DFT results

We ran DFT-r2SCAN on cubic PtCo4Hf (F-43m) and found that its unit cell dimension a is 6.770 Å, its mass density is 13.04 g/cm^3 and its average nearest-neighbor distance is 2.528 Å. When Fe2Pt5Ni3 (C2/m) (+1% uniaxial strain along [010]) is calculated with DFT-PBEsol, the unit cell dimension a is 8.389 Å, the lattice parameter b is 3.705 Å, the unit-cell edge length c is 8.457 Å, the mass density is 15.96 g/cm^3, the average nearest-neighbor distance is 2.603 Å and the minimum first-shell coordination distance d_min of Ni is 2.596 Å. When rhombohedral Bi2IrLiO6 (R3) is calculated with DFT-r2SCAN, the unit cell dimension a is 5.601 Å, the unit-cell edge length c is 13.94 Å, the mass density is 9.378 g/cm^3, the average nearest-neighbor distance is 2.055 Å, the minimum first-shell coordination distance d_min of O is 1.978 Å and the first-shell O bond distance (max.) is 2.030 Å. When trigonal Zn2Mg2S3Se (P3m1) (+2% uniaxial strain parallel to [11-20]) is calculated with DFT-r2SCAN, the unit cell dimension a is 3.959 Å, the unit-cell edge length c is 12.85 Å, the mass density is 3.329 g/cm^3, the average nearest-neighbor distance is 2.381 Å, the minimum first-shell coordination distance d_min of Zn is 2.336 Å and the first-shell Zn bond distance (max.) is 2.459 Å. When Co_Ge in hexagonal Ti5Ge3 (P63/mcm) (substitution level 1/12) is calculated with DFT-r2SCAN, the unit cell dimension a is 7.522 Å, the unit-cell edge length c is 5.197 Å, the ⟨d_NN⟩ (dopant site, 11-fold coordination) is 2.695 Å and the atomic volume change ΔΩ/Ω_0 is -0.760 %. When Ti2MoGe2Si4 (C222) is calculated with DFT-r2SCAN, the unit cell dimension a is 4.757 Å, the lattice parameter b is 8.272 Å, the unit-cell edge length c is 6.548 Å, the mass density is 5.791 g/cm^3, the average nearest-neighbor distance is 2.547 Å and the minimum first-shell coordination distance d_min of Ge is 2.585 Å. We ran DFT-PBEsol on S substituting for O (4-fold site) in Ba2UCuO6 (I4/m) (1 in 18) and found that its unit cell dimension a is 5.790 Å, its unit-cell edge length c is 9.039 Å, its ⟨d_NN⟩ (dopant site, 2-fold coordination) is 2.327 Å and its atomic volume change ΔΩ/Ω_0 is 4.063 %. We ran r²SCAN+D3(BJ) on P_S (site 2 of 3) in trigonal Al2Ga6Se5S3 (P3m1) (substitution level 1/9) and found that its unit cell dimension a is 3.696 Å, its unit-cell edge length c is 31.65 Å, its ⟨d_NN⟩ (dopant site, 3-fold coordination) is 2.336 Å and its atomic volume change ΔΩ/Ω_0 is -0.145 %.